- cubic perovskite RbMnCl3: r2SCAN K0 36 GPa
- Zr3O3N2 (Cmc21): r2SCAN K0 183 GPa
- NbV3O8 (Cm): r2SCAN+U K0 166 GPa
- Zn2(SO3)(SO4) (P-1): r2SCAN K0 68 GPa
- KNa2As (R3m): PET-MAD-S 1.6 (machine-learned potential) K0 15 GPa
- Ba2Cu3VS6 (C2/c): r2SCAN K0 42 GPa
- ScMn2Pd9 (P4/mmm): r2SCAN K0 161 GPa
- Sr2Pd4GeAs3 (P-4m2): r2SCAN K0 95 GPa